Computed values

MgCr2Se4 [Fd-3m] | HSE | computed E$_g$^dir: 2.12 eV
ZnCo3(P2O7)2 [P21/c] | HSE | computed E$_g$^dir: 4.37 eV
Mg$_2$GaPN$_4$ [Pmn2$_1$, no. 31] | GW (G0W0 from r2SCAN) | computed E$_g$^dir: 4.62 eV | QP weight at the VBM: 0.79 | quasi-particle pole strength at the conduction band bottom: 0.83 | computed SOC-corrected band gap: 4.62 eV | computed SOC-corrected minimum direct gap: 4.62 eV
RbLa$_2$Ti$_2$NbO$_{10}$ [P4mm, no. 99] | HSE | computed E$_g$^dir: 3.42 eV | computed SOC-corrected band gap: 3.33 eV